| Crystal | Symmetry | Functional | Result |
|---|---|---|---|
| OsK2Rb2O4 | C2/m, No. 12 | DFT-r2SCAN | electron density-of-states effective mass 6.7 m0; effective conduction band density of states (300 K) 4.4e+20 per cm³; energy difference from the first conduction band to the next with the same spin 0.56 eV; m_h 41 m0; m_h* (DOS) 18 m0; effective density of states in the valence band at room temperature 1.9e+21 per cm³ |
| ordered Cd0.75Zn0.25Se | P-43m, No. 215 | r2SCAN+rVV10 | electron density-of-states effective mass 0.10 m0; effective conduction band density of states (300 K) 8.4e+17 per cm³; energy difference between the first and second conduction bands 2.15 eV; m_h 0.80 m0; m_h* (DOS) 2.3 m0; effective density of states in the valence band at room temperature 8.8e+19 per cm³ |
| cubic perovskite HgCsF3 | - | DFT-r2SCAN | electron density-of-states effective mass 0.36 m0; effective conduction band density of states (300 K) 5.3e+18 per cm³; m_h 0.90 m0; m_h* (DOS) 6.1 m0; effective density of states in the valence band at room temperature 3.8e+20 per cm³; valence-band separation E_v1 − E_v2 0.00 eV |
| Fe2Cs3Cl9 | P63/mmc, No. 194 | r2SCAN+U+rVV10 | electron density-of-states effective mass 10 m0; effective conduction band density of states (300 K) 7.9e+20 per cm³; energy difference from the first conduction band to the next with the same spin 0.00 eV; m_h 3.3 m0; m_h* (DOS) 5.0 m0; effective density of states in the valence band at room temperature 2.8e+20 per cm³ |
| ZnBaOTe | Cmcm, No. 63 | r2SCAN+rVV10 | electron density-of-states effective mass 0.43 m0; effective conduction band density of states (300 K) 7e+18 per cm³; energy difference between the first and second conduction bands 1.27 eV; m_h 0.70 m0; m_h* (DOS) 0.86 m0; effective density of states in the valence band at room temperature 2e+19 per cm³ |
| OsFeBaO6 | P312, No. 149 | r2SCAN+U | electron density-of-states effective mass 3.7 m0; effective conduction band density of states (300 K) 1.8e+20 per cm³; energy difference from the first conduction band to the next with the same spin 0.54 eV; m_h 6.0 m0; m_h* (DOS) 7.2 m0; effective density of states in the valence band at room temperature 4.9e+20 per cm³ |
| Zn2PuNdSb2O2 | P4mm, No. 99 | DFT-r2SCAN | electron density-of-states effective mass 23 m0; effective conduction band density of states (300 K) 2.7e+21 per cm³; energy difference from the first conduction band to the next with the same spin 0.00 eV; m_h 0.47 m0; m_h* (DOS) 2.7 m0; effective density of states in the valence band at room temperature 1.1e+20 per cm³ |
| NpPtBa2O6 | C2/m, No. 12 | DFT-r2SCAN | electron density-of-states effective mass 4.3 m0; effective conduction band density of states (300 K) 2.2e+20 per cm³; energy difference from the first conduction band to the next with the same spin 0.29 eV; m_h 1.7 m0; m_h* (DOS) 3.9 m0; effective density of states in the valence band at room temperature 2e+20 per cm³ |
| KCmTe4 | P4/nbm, No. 125 | r2SCAN+rVV10 | electron density-of-states effective mass 2.2 m0; effective conduction band density of states (300 K) 8.3e+19 per cm³; energy difference from the first conduction band to the next with the same spin 0.00 eV; m_h 0.54 m0; m_h* (DOS) 1.0 m0; effective density of states in the valence band at room temperature 2.7e+19 per cm³ |
| ScAg3Cl6 | R-3, No. 148 | DFT-r2SCAN | electron density-of-states effective mass 8.0 m0; effective conduction band density of states (300 K) 5.7e+20 per cm³; energy difference between the first and second conduction bands 0.05 eV; m_h 2.7 m0; m_h* (DOS) 7.7 m0; effective density of states in the valence band at room temperature 5.4e+20 per cm³ |
| NpSrTlBr6 | P-31c, No. 163 | r2SCAN+rVV10 | electron density-of-states effective mass 15 m0; effective conduction band density of states (300 K) 1.5e+21 per cm³; energy difference from the first conduction band to the next with the same spin 0.00 eV; m_h* (DOS) 16 m0; effective density of states in the valence band at room temperature 1.6e+21 per cm³; energy separation to the next valence band of the same spin 0.00 eV |
| Be2PtBr8 | C2/m | r2SCAN+rVV10 | electron density-of-states effective mass 13 m0; effective conduction band density of states (300 K) 1.2e+21 per cm³; energy difference between the first and second conduction bands 0.07 eV; m_h 1.7 m0; m_h* (DOS) 2.9 m0; effective density of states in the valence band at room temperature 1.2e+20 per cm³ |